crystal, symmetry, method, remark, result
B₂NP, "P-6m2, no. 187", GFN1-xTB (tight binding), doubtful: it relaxed to a cell whose proportions differ from the given one's by over 8%, cell volume (4 atoms) 46.95 Å³; volume per atom 11.74 Å³
Na₂Al₂Se₃S, "C2, no. 5", r2SCAN+rVV10, -, cell volume 394.7 Å³; number of atoms in the cell 16
EuPtAl2, Cmcm, HSEsol, -, cell volume (Z = 4) 334.9 Å³
Sr₃Ru(CN)₄, "P-1, no. 2", r2SCAN+rVV10, -, cell volume 205.1 Å³; number of atoms in the cell 12
Y₂AlGaO₆, "R-3, no. 148", PW91, -, "cell volume (hexagonal axes, 30 atoms) 327.3 Å³"
C₁₄H₂₄Cu₂O₂₂, "P-1, no. 2", r2SCAN+rVV10, -, cell volume (62 atoms) 503.4 Å³
Cu2HgGeS2Te2, C2, HSE06 hybrid DFT, -, cell volume 387.3 Å³; number of atoms in the cell 16
Hg₂ZnSSe₂, "Cm, no. 8", PET-OMat-S+D3(BJ) (machine-learned potential), -, cell volume 309.0 Å³; number of formula units Z 2
PbPt3S4, Pmmm, DFT (PBE), -, cell volume (8 atoms) 175.7 Å³; volume per atom 21.97 Å³
CrVTe₄, "P2/m, no. 10", r2SCAN+rVV10, -, cell volume (6 atoms) 153.1 Å³
Sn₂SeSC₂N₂F₂, "Pmn2₁, no. 31", r2SCAN+rVV10, -, cell volume (Z = 2) 397.1 Å³; volume per atom 19.85 Å³
Ni4MgSb, C2/m, DFT-LDA, -, cell volume (Z = 2) 149.6 Å³
cristobalite-type BPO4, I-4, DFT (PBE), -, cell volume 132.3 Å³; number of formula units Z 2; volume per atom 11.02 Å³
TiCo, "P4/mmm, no. 123", PET-OMat-S (machine-learned potential), -, cell volume 26.52 Å³; number of atoms in the cell 2
LiCa₂NTe, "P4/mmm, no. 123", r2SCAN meta-GGA, -, cell volume 102.0 Å³; number of formula units Z 1
NaBa2SbO, P4/mmm, MS1, -, cell volume (5 atoms) 143.7 Å³
KRbAg₂O₄, "Amm2, no. 38", AM05, -, cell volume (16 atoms) 331.8 Å³
PdHfTi₂S₆, "R-3, no. 148", r2SCAN meta-GGA, -, "cell volume (hexagonal axes, Z = 3) 571.2 Å³"
LuAg₅, "C2/m, no. 12", HSE06 hybrid DFT, -, cell volume 229.9 Å³; number of atoms in the cell 12
AlGaSb₂O₈, "Cm, no. 8", r2SCAN meta-GGA, -, cell volume 290.4 Å³; number of formula units Z 2; volume per atom 12.10 Å³
Tb₂Ir₃In, "R-3m, no. 166", r2SCAN meta-GGA, -, "cell volume (hexagonal axes, Z = 3) 343.8 Å³"
MgTiTaN3, P-6m2, r2SCAN meta-GGA, -, cell volume (Z = 2) 120.4 Å³
Sr₃Al₂N₄, "Pnna, no. 52", HSE06 hybrid DFT, -, cell volume (Z = 4) 561.2 Å³; volume per atom 15.59 Å³
CuAuSn, "I4/mmm, no. 139", DFT (PBEsol), -, cell volume (12 atoms) 212.9 Å³; volume per atom 17.74 Å³